{"compound": "hexagonal TaB2(10-12) on tetragonal TaRu(101)", "method": "r2SCAN+rVV10", "interfacial work of separation [J m⁻²]": 4.25, "shortest interatomic distance across the interface [Å]": 2.12, "contact potential difference Φ(TaB2) − Φ(TaRu) [eV]": 0.34}
{"compound": "Ca2MgZn5", "space_group": "Cmcm", "method": "r2SCAN", "electric field gradient V_zz at Mg [×10²¹ V/m²]": 1.62, "EFG asymmetry parameter η at the Mg site": 0.36, "Mg quadrupolar coupling magnitude [MHz]": 7.77, "highest Mg NQR frequency [MHz]": 2.27}
{"compound": "yttrium niobate", "space_group": "P2/c", "system": "element: Li", "method": "SCAN", "average binding energy per Li atom in the voids [eV]": 0.73, "average lithium insertion voltage [V]": 0.73, "volumetric swelling on lithium uptake [%]": 14.8}
{"compound": "NiSc6Si2", "space_group": "P-62m", "method": "r2SCAN", "abs. cross section per particle volume (small sphere in water, 400–700 nm) [μm²/μm³]": 17, "abs. cross section per particle volume (small sphere in water, 700–1350 nm) [μm²/μm³]": 6.9}
{"compound": "AsBa2MgSb", "space_group": "Cmc21", "method": "r2SCAN+rVV10", "Ba a-axis RMS displacement at 298 K [Å]": 0.114, "b-axis RMS displacement of Ba at 298 K [Å]": 0.119, "298 K rms displacement ⟨u_c²⟩^(1/2) of barium atoms [Å]": 0.130, "Mg a-axis RMS displacement at 298 K [Å]": 0.101, "b-axis RMS displacement of Mg at 298 K [Å]": 0.128, "298 K rms displacement ⟨u_c²⟩^(1/2) of magnesium atoms [Å]": 0.135}
{"compound": "AsBr4Li", "space_group": "C2/c", "method": "r2SCAN+rVV10", "intralayer electron effective mass [m₀]": 1.8, "electron DOS mass m_de [m₀]": 4.1, "effective density of states at the conduction band edge at 300 K [cm^-3]": 2.1e+20, "energy separation to the next conduction band [eV]": 0.03, "hole effective mass m_p* [m₀]": 1.4, "in-plane hole effective mass m*_h,∥ [m₀]": 1.7}
{"compound": "AuHf2NTi", "space_group": "P4/mmm", "method": "r2SCAN", "imaginary part of the interband dielectric function at 0.5 eV": 21, "imaginary part of the interband dielectric function at 0.75 eV": 18, "imaginary part of the interband dielectric function at 1 eV": 22, "imaginary part of the interband dielectric function at 1.25 eV": 23, "imaginary part of the interband dielectric function at 1.5 eV": 26, "imaginary part of the interband dielectric function at 2 eV": 20}
{"compound": "AsCoNi", "space_group": "F-43m", "system": "Cu(Co) center, 1/8 substitution", "method": "r2SCAN", "remark": "doubtful", "ΔE_sub [eV]": 0.0}